r2SCAN meta-GGA run on PbSnTe2 (#160) (remark: signs depend on the cell's orientation) finished: SHG tensor component d33 = 756 pm/V, SHG tensor component d31 = 102 pm/V, SHG tensor component d22 = -80.2 pm/V
MS-B86bl run on WAs (#63) (remark: doubtful: it includes the strain energy of another functional's geometry) finished: heat of formation = 0.16 eV atom⁻¹
r²SCAN+rVV10 run on MgIn2Te4 (I-42m) finished: heat of formation = -0.60 eV atom⁻¹
HSE06 hybrid DFT run on HfZrO4 (#7), (Y_Hf + H_i) complex, an ordered alloy finished: charge-state transition level (+1/0) referenced to the VBM = 0.43 eV, charge-state transition level (+1/0) under the CBM = 5.15 eV, charge-state transition level (0/-2) referenced to the VBM = 4.02 eV, charge-state transition level (0/-2) under the CBM = 1.57 eV
r²SCAN+rVV10 run on Al(111)/Ag2SO4(001) interface (remark: this method failed a lab check: work of separation) finished: ideal work of separation = 1.36 J m⁻²
PBEsol, Reuss's bound at 300 K run on LaNi2P2 (I4/mmm) finished: B_R (300 K, PBEsol) = 118.6 GPa
r2SCAN meta-GGA run on Sc2N (#141) finished: total magnetic moment per atom = 0.25 μ_B/atom
r²SCAN+rVV10 run on Tl2Y2Te3Se (#156) finished: calculated SOC-corrected minimum direct gap = 1.78 eV
r2SCAN meta-GGA run on VPd12 (Im-3) finished: heat of formation = -0.04 eV atom⁻¹
r2SCAN meta-GGA run on Sr3CoIrO6 (#167) finished: modulus of rigidity = 45 GPa, elastic modulus = 121 GPa
r²SCAN+rVV10 run on IrTe6I3 (#167) finished: conduction-band effective mass parallel to the ab plane = 0.46 m0, effective electron mass in the c direction = 0.17 m0
HSE12s run on Ti3Au (#123), +2% biaxial strain in the (001) plane finished: electronic DOS in a window of about ±0.2 eV centered on the Fermi energy = 0.649 states/eV per atom, mean Fermi speed = 2.608 10⁵ m/s, energy relative to the unstrained structure = 8.744 meV/atom, mean in-plane stress (negative in compression) = 3.600 GPa
r2SCAN meta-GGA run on Pd4Au3Ga (I4/mmm) finished: calculated band gap in the presence of spin-orbit coupling = 0.00 eV
r²SCAN+rVV10 run on HfC(100)/Cu(110) interface, coincidence cell 3 finished: ideal work of separation = 2.43 J m⁻², shortest nearest-neighbor distance across the interface = 1.94 Å, ΔΦ (HfC relative to Cu) = -0.475 eV
r2SCAN meta-GGA run on Pb3S2Se (#15) finished: lowest optical-branch frequency at the BZ center (negative for an imaginary mode) = 10.50 1/cm
SCAN run on NaClF (#139), +1.6% biaxial strain in the (110) plane, other dimensions held finished: calculated minimum direct band gap = 2.604 eV